crystal  space group  theory  result
magnesium aluminum sulfide MgAl<sub>2</sub>S<sub>4</sub>  R-3m, rhombohedral  rVV10  unit-cell volume (hexagonal axes, 21 atoms) 440.5 Å³
BaGeP  P-6m2, hexagonal  HSE06  unit-cell volume (Z = 1) 81.51 Å³